Computed values

crystal & space group & case & experimental value & theory & remark & result \\
\hline
Al2 Ti5 & C2/m & P = 6 GPa & - & HISS & doubtful: the average over energy may be far from the value at the Fermi level itself, and can even change the other way & mean density of states in a window of roughly ±0.2 eV centred on E_F 0.509 states/eV per atom \\
In2 Rh1 Sc3 & Cmmm & - & - & r2SCAN & - & DOS at the Fermi level 0.57 per eV per atom \\
Fe1 Ga1 La3 S7 & P6_3 & T = 300 K & - & r2SCAN & - & cubic anharmonicity of the forces at classical thermal amplitudes as a percentage of the harmonic term 19; four-phonon share of heat-carrying phonon scattering in per cent 13; coherence contribution to lattice thermal conductivity in percent 32 \\
Mn1 Nb1 Si2 Y2 & P-4m2 & - & - & r2SCAN & - & average volume per atom 20.1 A^3/atom \\
Ag1 F4 Sc1 & P2_1/c & - & - & r2SCAN shifted to the HSE06 gap & - & threshold energy for direct absorption of 1 per micrometer 5.22 eV; calculated absorption onset relative to the band gap 0.97 eV; threshold energy for direct absorption of 10 per micrometer 5.95 eV; α_direct at λ = 589 nm 0.00 per μm; ideal solar cell efficiency for a 0.5 μm thick absorber with direct absorption only 0.0 % \\
body-centered cubic columbium & - & - & bulk modulus 170.2 GPa (300 K) & LDA & - & bulk elastic modulus 192 GPa \\
Au4 Ba2 Sb1 Sn3 & P-4m2 & - & - & r2SCAN & - & bulk resistivity times mean free path along the axis where the product is largest 51.2 ×10⁻¹⁶ Ω m² \\
K5AgCl6 & C2/m & - & - & r2SCAN+rVV10 & - & heat of formation -1.99 eV/atom \\
Mo1 Ni1 & P4/mmm & at the lattice parameters of MoIr & - & HISS & doubtful: the cells may be in different spin or electronic states, so their differences needn't come from the stated change & min. optical phonon freq. at Γ (imag. as negative) 171.0 1/cm \\
Li2O (dilithium oxide) & Fm-3m & - & - & an optimally tuned hybrid (PBE-based) & - & calculated E_g^dir − E_g (optimally tuned hybrid) 0.56 eV; tuned fraction of short-range exact exchange 34.9 %; spread of the WF selected for tuning 0.92 Å² \\
Mg3 Pt12 Sc1 & P4/mmm & - & - & r2SCAN & - & d_NN(Mg–Pt) 2.77 angstrom; nearest-neighbour spacing d(Pt–Pt) 2.78 angstrom; d_NN(Sc–Pt) 2.79 angstrom \\
Ag5 Zr1 & P4/mmm & - & - & LDA & - & heat of formation -0.03 eV/atom \\
Ca1 Rh1 Sn5 & P4/mmm & - & - & r2SCAN & - & unscreened Drude plasma energy 4.38 eV; minimum Drude plasma frequency over polarization directions 4.18 eV; lowest-energy plasmon 13.86 eV; localised surface plasmon Q factor (−ε_1/ε_2) for 633 nm light 0.31; solar absorptance α_s (opaque) 33 %; daylight transmittance of a 10 nm film 16 % \\
CuZnCl4 & P-1 & - & - & r2SCAN+rVV10 & - & net magnetic moment μ 0.00 Bohr magnetons per atom \\
F6 Mg1 Sr1 Zn1 & P-31c & holes in the valence band & - & r2SCAN + SOC & The holes are so heavy that they may hop rather than move in bands, which the calculation assumes & (S²σ/τ)_max at T = 300 K 7.2 ×10¹⁰ W/(m K² s); (S²σ/τ)_max at T = 600 K 6.4 ×10¹⁰ W/(m K² s); (S²σ/τ)_max at T = 900 K 5.3 ×10¹⁰ W/(m K² s) \\
Co3 Mo1 Ru3 W1 & P-6m2 & substitutional Fe on the Ru site, 1 out of 9 & - & WC & doubtful: it includes the strain energy of another functional's geometry & energy of substitution 0.12 eV \\